Computed values

1. monoclinic Ba2HgNpS6 (P2_1/c): r²SCAN+rVV10 cell volume per atom 27 Å³/atom
2. tetragonal La2MgInN (P4/mmm): r²SCAN elastic modulus c11 143 GPa, elastic modulus c12 27.8 GPa, elastic modulus c13 52.3 GPa, elastic modulus c33 91.6 GPa, elastic modulus c44 62.3 GPa, elastic modulus c66 35.1 GPa
3. LiScF4 (I41/a): r²SCAN cell volume per atom 10 Å³/atom
4. tetragonal Sn3AsP2 (I4/mmm): r²SCAN formation energy 0.0 eV per atom
5. cubic ScZrF6 (Fm-3m): r²SCAN real dielectric function ε1(633 nm) 0.85, imaginary permittivity ε″ at 633 nm 0.06
6. monoclinic Ba4As2O (P2_1/m): r²SCAN+rVV10 shortest Ba–O bond length 2.40 Å, shortest Ba–As bond length 3.22 Å
7. FeBi2 (I4/mcm): r²SCAN maximum local magnetic moment 3.00 Bohr magnetons, saturation magnetization 0.00 T, Fermi-level spin polarization magnitude 0.00 %, energy gain of the FM state over the most stable alternative spin configuration -24 meV per magnetic atom
8. monoclinic BaSb2P (C2/m): GGA-PBEsol cell volume per atom 31 Å³/atom
9. orthorhombic CuGaSeTe (I2_12_12_1): HSE highest Γ-point phonon frequency of the simulation cell 226.5 1/cm
10. BiInAl2S6 (C2/c): r²SCAN compression modulus 68 GPa
11. monoclinic MnVS4 (P2/m): r²SCAN+SOC orbital magnetic moment of vanadium with spins along the b axis -0.021 Bohr magnetons
12. orthorhombic Mg2CoRuP2 (Ibam): r²SCAN shortest Co–P bond length 2.28 Å, shortest Ru–P bond length 2.37 Å, shortest Mg–P bond length 2.62 Å